Calculated properties

Task: estimate the PBEsol+DMFT result for BaCo2O6 [P-31m].
Answer: electronic specific-heat coefficient γ 54.954 mJ/(mol K²)

Task: estimate the PBEsol+DMFT result for the (10-11) surface of Ti2Pd2Sn [R-3m] (11.1 Å film).
Answer: electronic specific-heat coefficient γ 29.015 mJ/(mol K²)